Sc2NiCu2 (space group I4/mmm) | MACE-MPA-0 (machine-learned potential) | volume of the unit cell 155.2 Å³ | number of atoms in the cell 10 | volume per atom 15.52 Å³
NNd3Sr (space group Pm-3m, cubic) | HSE06 hybrid DFT (remark: doubtful: the cells may be in different spin or electronic states, so their differences needn't come from the stated change) | cell volume V 143.0 Å³ | number of formula units Z 1
NbRuMo4 (space group Cmm2) | PET-OMAD-S (machine-learned potential) | conventional cell volume (12 atoms) 184.3 Å³
Pb3SSnTe3 (space group R3m, rhombohedral) | DFT-LDA | unit cell volume (hexagonal axes) 712.3 Å³ | number of formula units Z 3